formula & symmetry & system & functional & remark & formation energy with Fermi level in mid gap [eV] \\
\hline
wurtzite-stannite Cu2HgGeS4 & Pmn21 & Cu vacancy, in the growth that favours it most & r2SCAN with HSE06 band edges & - & 0.25 \\
Sc2GeSe4 & Fd-3m & Sc_Ge defect, at the chemical potential limit most favorable to the defect & r2SCAN+rVV10 with HSE06 band edges & - & 0.93 \\
K4Na2Si6O15 & C2/c & interstitial K, in the growth that favours it most & r2SCAN with HSE06 band edges & further charges may be stable & -0.47 \\
Lu2Si2O7 & C2/m & P on Si's site, in the growth that favours it most & r2SCAN with HSE06 band edges & - & 0.12 \\
Ba3P2Se8 & P21/c & As_Se defect, Wyckoff 4e, fractional coordinates (0.12, 0.55, 0.15), defect formation energy minimized over allowed chemical potentials & r2SCAN+rVV10 with HSE06 band edges & - & 2.35 \\